{"formula": "Ba2Co4Ge3As", "sg": "Amm2", "xc": "r2SCAN", "volume of the unit cell (20 atoms) [Å³]": 405.6, "volume per atom [Å³]": 20.28}
{"formula": "PtPdGeSi", "sg": "Pmn2_1, No. 31", "xc": "PBE", "volume of the unit cell (8 atoms) [Å³]": 129.1, "volume per atom [Å³]": 16.13}
{"formula": "TiTcO4", "sg": "P21/c", "xc": "r2SCAN", "volume of the unit cell (24 atoms) [Å³]": 257.8}
{"formula": "CaRhZnSi2", "sg": "I-4m2, No. 119", "xc": "r2SCAN", "volume of the unit cell [Å³]": 168.6, "number of formula units Z": 2, "volume per atom [Å³]": 16.86}
{"formula": "GeSi5", "sg": "P2/m", "xc": "PBEsol", "volume of the unit cell (Z = 2) [Å³]": 246.6, "volume per atom [Å³]": 20.55}
{"formula": "Mg2Sc3AlO8", "sg": "R-3m, No. 166", "xc": "PBEsol", "volume of the unit cell (hexagonal axes, 42 atoms) [Å³]": 474.4}
{"formula": "L12 AlFe3", "sg": "Pm-3m", "xc": "MEAM (force field)", "volume of the unit cell (4 atoms) [Å³]": 49.14}
{"formula": "Na2TiO3", "sg": "Cc", "xc": "HSE06", "volume of the unit cell (24 atoms) [Å³]": 355.9, "volume per atom [Å³]": 14.83}